First-principles data

At the r2SCAN level, Ca2AuZn3Ge4 (P-4m2) shows a bandgap calculated with spin–orbit coupling (SOC) of 0.00 eV. According to r2SCAN with spin–orbit coupling, hole carriers in barium hydride iodide (#129) has a maximum PF/τ at room temperature of 5.8 ×10¹⁰ W/(m K² s), a maximum PF/τ at 600 K of 16 ×10¹⁰ W/(m K² s) and a maximum PF/τ at 900 K of 26 ×10¹⁰ W/(m K² s).